Calculated properties

1. LaGeS3 (No. 14): r2SCANh total spin moment 0.00 μB/formula unit
2. Sc5Sn3 (No. 193): HSE total magnetization per formula unit 0.00 μB
3. Rb3V2Cl7 (No. 65): r2SCAN+rVV10 total magnetic moment 0.00 μB/formula unit
4. Fe2CoP6 (No. 2): r²SCAN total magnetic moment 0.00 μB per formula unit
5. Fe2CoB2 (No. 127): r²SCAN magnetic moment 6.23 μB per formula unit
6. Li2SnSiS4 (No. 121): r2SCAN+rVV10 total magnetization 0.00 μB per formula unit
7. LiSnCl3 (No. 161): r2SCAN+rVV10 magnetic moment per formula unit 0.00 μB
8. GeV2O7 (No. 205): r²SCAN magnetic moment per formula unit 0.00 μB
9. PbZrO3 (R-3): r2SCANh total spin moment 0.00 μB per formula unit
10. Co2IrAl3 (P4/mmm): PBEsol+SOC total spin moment per formula unit 0.34 μB
11. Ba2Co3P3 (No. 71): GGA-PBEsol (remark: another spin order may be lower) total spin moment 1.66 μB per formula unit
12. VS2 (No. 166): r2SCAN+D3(BJ)-ATM magnetic moment 0.96 μB/formula unit
13. Sn2(PO4)F (P4/nmm): r2SCAN+rVV10 total spin moment 0.00 μB/formula unit
14. Sm3GaO6 (No. 36): HSE (remark: 4f moments left out) total magnetization 0.00 μB per formula unit
15. Ac2Pd6Si (No. 225): r²SCAN magnetic moment 0.00 μB per formula unit
16. LuCoC2 (No. 38): r²SCAN net moment 0.00 μB/formula unit